Calculated properties

Task: estimate the r2SCAN+U and HSE06 result for orthorhombic WOF3 (space group P2_12_12_1).
Answer: highest polar longitudinal frequency 927 cm-1

Q: What does r2SCAN give for orthorhombic Hg3ZnS2Te2 (space group Pmm2) (remark: doubtful)?
A: The lattice constant c is 12.22 Å.

Task: estimate the r2SCAN result for tetragonal La2MgRh5B2 (space group P4/mbm).
Answer: mean interband ε2 from 800 to 2500 nm 30

Task: estimate the r2SCAN and r2SCAN+rVV10 result for hexagonal K5AuP2 (space group P6_3/mmc) (remark: has imaginary modes).
Answer: highest polar longitudinal frequency 324 cm-1

Task: estimate the r2SCAN result for tetragonal AlZr3GeSiSe3 (space group P-4m2).
Answer: volume 19 Å³ per atom

Task: estimate the B3PW91 result for tetragonal Sr3Sc2O5Se (space group P4/mmm).
Answer: computed band gap 4.6 eV

Task: estimate the r2SCAN result for triclinic AgTiMoO6 (space group P1).
Answer: Neel temperature 88 K, mean field temperature 129 K, Curie Weiss temperature -79 K, magnon bandwidth 95 meV, fastest magnon speed 65 km/s and slowest magnon speed 9.2 km/s

Q: What does r2SCAN give for tetragonal VMoRh6 (space group P4/mmm)?
A: The resistivity times mean free path along worst axis is 9.73 ×10⁻¹⁶ Ω m².

Q: What does r2SCAN+rVV10 give for monoclinic HgPuCl6 (space group C2/m)?
A: The magnetisation is 0.21 T.

Q: What does r2SCAN+U give for monoclinic Cu2CoSiO5 (space group C2/m)?
A: The Curie Weiss temperature is -24 K.

Task: estimate the r2SCAN with spin–orbit coupling result for tetragonal Ta4Co4Ir5 (space group I4/m).
Answer: orbital moments (spins along c, Co) 0.068 μB and orbital moments (spins along a, Co) 0.072 μB

Task: estimate the r2SCAN result for tetragonal LaMg4Zn2 (space group P4_2/mnm).
Answer: mean Bader basin volume (La) 26.8 Å³, mean Bader basin volume (Mg) 10.7 Å³ and mean Bader basin volume (Zn) 43.5 Å³

Task: estimate the PET-OMAD-S (machine-learned potential) result for tetragonal LaIrGaN (space group P4/nmm).
Answer: lowest optical phonon at the zone centre (negative if imaginary) 53.37 cm⁻¹

Q: What does r2SCAN+rVV10 give for monoclinic GeSiS3 (space group P2_1/c)?
A: The energy above hull is 26 meV/atom, the cohesive energy is 4.17 eV/atom and the density is 2.82 g/cm³.

Q: What does HSEsol give for rhombohedral Ti4Co7Ge3Si3 (space group R3m)?
A: The density of states within about 0.4 eV of the Fermi level is 0.609 states/eV per atom.

Q: What does CHGNet 0.3.0 (machine-learned potential) give for monoclinic K4InBrCl4 (space group Cm) (ε_biax = -2.4% in the (001) plane)?
A: The energy relative to the unstrained cell is 2.967 meV/atom and the mean in-plane stress, positive in tension is -0.601 GPa.